Within GGA-PBEsol, tetragonal SnIn₄Au₂ (space group I4mm, #107) is found to have a cell volume V of 316.5 Å³ and a number of formula units Z of 2.
Within r²SCAN, orthorhombic V₂NiO₆ (space group Cmmm, #65) is found to have a unit cell volume of 348.5 Å³, a number of atoms in the cell of 36 and a volume per atom of 9.681 Å³.
Within r2SCAN+rVV10, orthorhombic CdLi₄Sb₂ (space group Pmn2₁, #31) is found to have a unit cell volume of 285.3 Å³ and a number of atoms in the cell of 14.
orthorhombic VCrO₅ (space group Pnma, #62) was studied in r2SCAN+rVV10, where its unit cell volume equals 344.7 Å³ and its number of formula units Z equals 4.
HfWNbC3 (space group I4mm) was studied in DFT-LDA, where its volume of the conventional unit cell equals 131.6 Å³, its number of atoms in the cell equals 12 and its volume per atom equals 10.97 Å³.
orthorhombic PbZnPt₃Sb (space group Amm2, #38) was studied in HSE, where its unit cell volume (24 atoms) equals 472.2 Å³.
Within r²SCAN, monoclinic Sc₃LaSe₆ (space group P2₁/m, #11) is found to have a conventional cell volume (20 atoms) of 485.2 Å³.
triclinic Sn₂ClF₅ (space group P1, #1) was studied in r2SCAN+rVV10, where its unit cell volume equals 134.3 Å³, its number of formula units Z equals 1 and its volume per atom equals 16.79 Å³.
Within r²SCAN, rhombohedral FeNi (space group R3̄m, #166) is found to have a unit cell volume (hexagonal axes, 6 atoms) of 67.17 Å³.
monoclinic InSbTe₂ (space group Cm, #8) was studied in GGA-PBEsol, where its cell volume (Z = 2) equals 253.0 Å³.
zinc-blende AlP (space group F-43m) was studied in PW91, where its cell volume equals 169.5 Å³ and its number of formula units Z equals 4.
Within r²SCAN, monoclinic Ta₂Nd₂O₇Cl₂ (space group C2/m, #12) is found to have a conventional cell volume of 383.0 Å³, a number of atoms in the cell of 26 and a volume per atom of 14.73 Å³.
Within rMS-RPBEl, Ta2C (space group Fd-3m) is found to have a unit cell volume of 663.2 Å³, a number of formula units Z of 16 and a volume per atom of 13.82 Å³.
trigonal MnHg₂F₆ (space group P3̄1m, #162) was studied in r2SCAN+U, where its volume of the unit cell equals 132.3 Å³ and its number of atoms in the cell equals 9.
Within r²SCAN, orthorhombic AuNiHf (space group Pnma, #62) is found to have a unit-cell volume (12 atoms) of 194.6 Å³.
double perovskite Ba2ScTaO6 (space group Fm-3m) was studied in OFR2, where its cell volume equals 552.7 Å³, its number of atoms in the cell equals 40 and its volume per atom equals 13.82 Å³.
Within r2SCAN-L, trigonal Rb₂TeO₃ (space group P321, #150) is found to have a cell volume (12 atoms) of 272.4 Å³.
Within GFN1-xTB (tight binding), rocksalt PbTe (space group Fm3̄m, #225) is found to have a unit cell volume (Z = 4) of 241.3 Å³.
Within vdW-DF, orthorhombic WCoP (space group Pnma, #62) is found to have a unit cell volume (12 atoms) of 153.0 Å³.
Within HSE, scheelite-type ScVO4 (space group I41/a) is found to have a unit cell volume (Z = 4) of 250.4 Å³.
triclinic MoCu₃O₃ (space group P1̄, #2) was studied in r²SCAN, where its volume of the conventional unit cell equals 888.3 Å³ and its number of formula units Z equals 10.
Within r²SCAN, ZnVO3 (space group Pnma) is found to have a conventional cell volume of 191.2 Å³, a number of atoms in the cell of 20 and a volume per atom of 9.561 Å³.
Mg2BN2Cl (space group C2/c) was studied in SCAN+rVV10, where its unit cell volume equals 351.4 Å³, its number of atoms in the cell equals 24 and its volume per atom equals 14.64 Å³.
cubic TiCo₂Ge (space group Fm3̄m, #225) was studied in r²SCAN, where its cell volume V equals 195.5 Å³ and its number of atoms in the cell equals 16.